Computed values

According to r²SCAN, magnesium niobium nitride (Mg2NbN3) in Cmme, orthorhombic has a bulk modulus of 154 GPa.
According to r²SCAN, Y3Ir2Pd in P4/mmm has a magnetization M of 0.0 μB per atom.
According to r²SCAN, LiYPt2Ga2 in P-3m1 has a plasma frequency ω_p of 5.92 eV, an RMS Fermi velocity of 7.60 ×10⁵ m/s, a resistivity–mean free path product (ρλ) of 11.4 ×10⁻¹⁶ Ω m², a min. plasma freq. of 5.15 eV, an ω_p,max of 6.27 eV and a ρ × λ (best axis) of 10.5 ×10⁻¹⁶ Ω m².
At the r2SCANh level, K3BiAs6Se12 in P-3, trigonal (+2% uniaxial strain along [1-100]) shows a calculated energy band gap of 2.2 eV.
According to r²SCAN, Sn3Pb3S2Se4 in C2, monoclinic (+0.5% biaxial strain in the (010) plane) (remark: without LO-TO splitting) has an ω_max(Γ) of 191 cm⁻¹.
At the r2SCAN+rVV10 level, a (10-11) slab of bismuth indium sulfide (Bi3In3S8) in R-3m, rhombohedral (terminated by half a plane of Bi, with In beneath) shows a Bi surface-atom displacement along the outward normal, referenced to the slab center of -0.37 angstrom.
According to r2SCAN+rVV10, ordered NaI0.5Cl0.5 in R-3m, rhombohedral has an E_f of -1.8 eV per atom.
According to r²SCAN, Co4Ga3Ge in Im-3m (remark: the magnetic order is undecided) has a magnetization M of 0.0 μB per atom.